DFT results

Q: What does r²SCAN+rVV10 shifted to the HSE06 gap give for orthorhombic GdSeI in Pmmn?
A: The refractive index n_a at 589 nm is 2.46, the RI at 589 nm (along b) is 2.48 and the refractive index along the c axis at 589 nm is 2.33.

Q: What does r²SCAN+rVV10 shifted to the HSE06 gap give for C14H10N2Se in C2/c?
A: The principal refractive index at 589 nm (axis inclined 15° to c) is 1.65, the RI at 589 nm (along b) is 2.11 and the refractive index n at 28° from [100] (λ = 589 nm) is 2.43.

Q: What does r²SCAN+rVV10 shifted to the HSE06 gap give for orthorhombic radium thorium sulfide Ra3ThS7 in Imm2?
A: The refractive index n_a at 589 nm is 2.34, the RI at 589 nm (along b) is 2.35 and the refractive index along the c axis at 589 nm is 2.27.

Task: estimate the r²SCAN+rVV10 shifted to the HSE06 gap result for CsNaWS4 in P21/m.
Answer: principal refractive index at 589 nm (axis inclined 45° to c) 2.40, refractive index n at 25° from [100] (λ = 589 nm) 2.41 and RI at 589 nm (along b) 2.44

Task: estimate the r²SCAN+rVV10 shifted to the HSE06 gap result for orthorhombic BaInAsO in Pmc21.
Answer: refractive index n_a at 589 nm 3.35, RI at 589 nm (along b) 2.69 and refractive index along the c axis at 589 nm 2.48

Q: What does r²SCAN shifted to the HSE06 gap give for tetragonal radium cerium manganese sulfide RaCe2MnS5 in I4/mcm?
A: The ordinary refractive index at 589 nm is 2.56 and the refractive index along the c axis at 589 nm is 2.49.

Task: estimate the r²SCAN+rVV10 shifted to the HSE06 gap result for monoclinic thallium lead uranium sulfide Tl2Pb2US6 in C2/m.
Answer: refractive index n for 589 nm light polarised almost normal to the a–b plane 2.87, refractive index n at 5° from [100] (λ = 589 nm) 3.04 and RI at 589 nm (along b) 3.20

Q: What does r²SCAN shifted to the HSE06 gap + SOC give for Bi3TeBr7 in P3m1?
A: The ordinary refractive index at 589 nm is 3.54 and the refractive index along the c axis at 589 nm is 2.92.

Q: What does r²SCAN shifted to the HSE06 gap give for Np2H2SeS in P-3m1?
A: The ordinary refractive index at 589 nm is 2.38 and the refractive index along the c axis at 589 nm is 3.45.

Q: What does r²SCAN shifted to the HSE06 gap give for rhombohedral yttrium magnesium chromium sulfide YMg2Cr3S8 in R-3m?
A: The ordinary refractive index at 589 nm is 2.70 and the refractive index along the c axis at 589 nm is 2.61.

Q: What does r²SCAN+rVV10 shifted to the HSE06 gap give for triclinic C12H8CuN4O2 in P-1?
A: The refractive index at 589 nm nearly normal to the bc plane is 1.54, the principal refractive index at 589 nm (axis inclined 30° to c) is 2.02 and the 589 nm refractive index along an indicatrix axis inclined at 56° to b is 2.08.

Q: What does r²SCAN shifted to the HSE06 gap give for Ba2P2O7 in Amm2?
A: The refractive index n_a at 589 nm is 1.63, the RI at 589 nm (along b) is 1.63 and the refractive index along the c axis at 589 nm is 1.64.

Q: What does r²SCAN shifted to the HSE06 gap give for orthorhombic Zn(OH)F (zinc hydroxide fluoride) in Pnma?
A: The refractive index n_a at 589 nm is 1.63, the RI at 589 nm (along b) is 1.63 and the refractive index along the c axis at 589 nm is 1.61.

Q: What does r²SCAN+rVV10 shifted to the HSE06 gap give for monoclinic rubidium scandium protactinium selenide Rb2Sc2PaSe6 in C2/m?
A: The refractive index n for 589 nm light polarised almost normal to the a–b plane is 2.20, the refractive index n at 4° from [100] (λ = 589 nm) is 2.44 and the RI at 589 nm (along b) is 2.45.

Task: estimate the r²SCAN shifted to the HSE06 gap result for glaserite-type K3NaCr2O8.
Answer: ordinary refractive index at 589 nm 1.89 and refractive index along the c axis at 589 nm 1.94
As measured, it has a refractive index of 1.7278 (hexagonal, at 589 nm, in the basal plane) and a refractive index of 1.7361 (hexagonal, at 589 nm, along c).

Q: What does r²SCAN+U shifted to the HSE06 gap give for rhombohedral Bi2NiMnO6 (bismuth nickel manganese oxide) in R3?
A: The ordinary refractive index at 589 nm is 2.87 and the refractive index along the c axis at 589 nm is 2.79.